Simulation summary

Ag₆Mn₅PoF₃₆ (P1) / r²SCAN+U / cell volume (Z = 1): 631.2 Å³
Mn₂Fe₂Co₃ (R3m) / SevenNet-0 (machine-learned potential) / cell volume (hexagonal axes, Z = 3): 231.9 Å³
FeGa (Cmcm) / DFT (r2SCAN) (remark: not the ground state) / cell volume (8 atoms): 105.8 Å³
Nb₄Mn₄Fe₉Os₃Ge₄ (R3) / r²SCAN+rVV10 / cell volume (hexagonal axes): 992.2 Å³ / number of atoms in the cell: 72
Sc₂Ni₂Sn (P4/mbm) / DFT (PBEsol) / cell volume: 164.4 Å³ / number of atoms in the cell: 10
Ce2Ir7 (R-3m) / DFT (PBE) / cell volume (hexagonal axes): 969.8 Å³ / number of atoms in the cell: 54 / volume per atom: 17.96 Å³
β-SrCN2 (R-3m) / DFT (PBEsol) / cell volume (hexagonal axes): 202.3 Å³ / number of formula units Z: 3
Na₂In₂SeS₃ (C2) / r²SCAN+rVV10 / cell volume: 424.6 Å³ / number of formula units Z: 2 / volume per atom: 26.54 Å³
magnesium silicide (Fm-3m) / PET-MAD-S 1.6 (machine-learned potential) / cell volume (Z = 4): 253.6 Å³
PtCu3 (Pm-3m) / DFT (PBE) / cell volume (Z = 1): 51.80 Å³
Mn₄Mo₃O₁₃ (I-42m) / DFT (PBE) / cell volume: 664.0 Å³ / number of atoms in the cell: 40
Ba₂Al₂O₅ (P4/mmm) / hybrid DFT (HSE06) / cell volume: 119.0 Å³ / number of atoms in the cell: 9
Rb₂TaNbO₆ (Fm-3m) / revTPSS / cell volume: 532.2 Å³ / number of atoms in the cell: 40 / volume per atom: 13.31 Å³
Fr2NaLiTe2 (P-4m2) / DFT (r2SCAN) / cell volume: 236.8 Å³ / number of formula units Z: 1 / volume per atom: 39.47 Å³
MgIr₃ (Imm2) / DFT (r2SCAN) / cell volume (8 atoms): 115.1 Å³
Ho₃Ta₂B₁₀ (C2/m) / DFT (PBE) / cell volume (30 atoms): 315.9 Å³
Ga₂Al₂Sb₃P (P3m1) / PET-OMAD-S (machine-learned potential) / cell volume (8 atoms): 211.4 Å³ / volume per atom: 26.43 Å³
Rb2Bi2Fe2O7 (P-3m1) / PBE+U / cell volume (Z = 1): 278.5 Å³
Ir6BeGa4Al (P4mm) / DFT-LDA / cell volume (Z = 1): 155.0 Å³
PbGeI₄ (C2/m) / r²SCAN+rVV10 / cell volume: 468.8 Å³ / number of formula units Z: 2
Cs₂BiF₆ (Fm-3m) / SevenNet-0 (machine-learned potential) / cell volume: 892.6 Å³ / number of atoms in the cell: 36
TlCu₃S₂ (P6₃/mmc) / hybrid DFT (HSE06) / cell volume (12 atoms): 324.0 Å³
Y₃Au₅ (P-62m) / PET-OMAD-S (machine-learned potential) / cell volume (Z = 1): 171.1 Å³
RbTiF5 (I4/mmm) / r²SCAN+rVV10 / cell volume (Z = 4): 472.4 Å³